DFT results

| Formula | Space group | Functional | Remark | Mixing energy relative to Ta5Ir and Ta5Co in the Cmmm structure [meV/atom] |
|---|---|---|---|---|
| Ta10CoIr | C2/m | LDA | doubtful: it includes the strain energy of another functional's geometry | 4.380 |